We ran HSE06 on Al₂Te₃ [No. 9] and found that its calculated least direct gap is 2.22 eV and its calculated band gap with spin-orbit coupling is 1.93 eV. Experiment gives Al2Te3 (hexagonal, P63mc) a band gap of 2.3 eV. Experiment gives Al2Te3 (phase not stated) a band gap of 2.5 eV. We ran PBE on filled skutterudite PrFe₄P₁₂ and found that its density is 5.11 g/cm³, its energy above competing phases is -9 meV/atom and its states at Fermi level is 0.39 per eV per atom.